Computed values

1. ZnHgTe2 (P3m1): DFT-PBEsol (remark: doubtful: so small a gap may close between the k-points) median of the optical transition energies 3.156 eV
2. BiCl3 (bismuth chloride) (Pmmn): optPBE-vdW median of the optical transition energies 5.160 eV
3. BaHfSe3 (Amm2): DFT (LDA) median of the optical transition energies 2.930 eV
4. CuPt-ordered GaInAs2: TASK median of the optical transition energies 4.555 eV
5. MgCd3S3Se (P4/mmm): DFT-r2SCAN median of the optical transition energies 5.170 eV
6. MgHf2O5 (Cmcm), on the lattice of MgNb2O5: DFT-r2SCAN median of the optical transition energies 10.16 eV
7. ZnNaI3 (C2/m): rev-vdW-DF2 median of the optical transition energies 5.997 eV, directionally averaged hole effective mass (harmonic mean) 0.974 m0
8. Pb2GeO4 (lead orthogermanate) (I4/mmm): DFT-PBEsol median of the optical transition energies 5.704 eV
9. BiRhS (P2_13): DFT-r2SCAN median of the optical transition energies 2.146 eV
10. chalcopyrite cadmium germanium phosphide (I-42d), biaxial ε∥ = +0.8%, (110) plane: DFT-PBEsol median of the optical transition energies 3.438 eV, E_strained − E_unstrained 1.179 meV per atom, average in-plane stress (tensile positive) 1.133 GPa
11. Bi2SeO6 (Ccce): TASK median of the optical transition energies 8.116 eV
12. CoRb3H6 (Fm-3m), (111)-plane biaxial strain: +2.4%, cell clamped out of plane: HSE06+BSE median of the optical transition energies 7.053 eV
13. Al3Ga3N5P (P1): LAK median of the optical transition energies 7.805 eV
14. Pb3MgS3Se (R3m), (0001)-plane biaxial strain: +4.5%, cell clamped out of plane: DFT-r2SCAN median of the optical transition energies 3.527 eV, E_strained − E_unstrained 37.52 meV per atom, average in-plane stress (tensile positive) 4.942 GPa